Task: estimate the r²SCAN+rVV10 result for Ba₂SiSe₂S₂ (P2₁/m).
Answer: unit cell volume 396.6 Å³, number of atoms in the cell 14 and volume per atom 28.33 Å³

Q: What does r²SCAN+rVV10 give for NdAsSe (Amm2)?
A: The volume of the conventional unit cell (24 atoms) is 584.4 Å³.

Q: What does r²SCAN+rVV10 give for Tl₃GaSb₄ (P4̄3m)?
A: The conventional cell volume is 276.1 Å³, the number of atoms in the cell is 8 and the volume per atom is 34.51 Å³.

Q: What does DFT (LDA) give for Ti₄AgAl₃ (I4/mmm)?
A: The cell volume V is 246.2 Å³, the number of formula units Z is 2 and the volume per atom is 15.39 Å³.

Task: estimate the DFT-r2SCAN result for La₂YScO₆ (P6̄m2).
Answer: unit cell volume (10 atoms) 196.8 Å³ and volume per atom 19.68 Å³

Q: What does DFT-r2SCAN give for Cu₄MgO₃ (P4̄m2)?
A: The unit cell volume (Z = 4) is 344.6 Å³.

Q: What does DFT-PBEsol give for Cd₄Sn₃GeAs₈ (C2)?
A: The cell volume is 868.5 Å³ and the number of formula units Z is 2.

Task: estimate the DFT (LDA) result for Cs₂BiOF₅ (I4mm).
Answer: cell volume V 369.1 Å³, number of formula units Z 2 and volume per atom 20.51 Å³

Task: estimate the DFT-r2SCAN result for PdPt₃Se₄ (P4₂/m).
Answer: unit-cell volume (Z = 2) 317.1 Å³

Q: What does r²SCAN+D3(BJ) give for F (P21/c) (remark: doubtful: it relaxed to a cell whose proportions differ from the given one's by over 8%)?
A: The volume of the conventional unit cell (4 atoms) is 52.63 Å³.

Q: What does DFT-r2SCAN give for HfNi₁₂Zn₃ (P4/mmm)?
A: The cell volume is 182.7 Å³ and the number of atoms in the cell is 16.

Task: estimate the DFT-r2SCAN result for Rb₃AuBr₂ (Immm).
Answer: volume of the unit cell (12 atoms) 501.8 Å³

Task: estimate the rev-vdW-DF2 result for TaNbMo₈ (Cmmm).
Answer: unit-cell volume (20 atoms) 320.5 Å³ and volume per atom 16.03 Å³

Q: What does DFT-PBE give for TiNbO₄ (P4̄m2)?
A: The unit cell volume is 63.35 Å³ and the number of formula units Z is 1.

Task: estimate the DFT-r2SCAN result for CuIn₅Se₈ (P4̄2m).
Answer: unit cell volume 394.8 Å³ and number of formula units Z 1

Q: What does r²SCAN+rVV10 give for ZnGeSe₂ (R3m)?
A: The unit-cell volume (hexagonal axes) is 284.1 Å³ and the number of formula units Z is 3.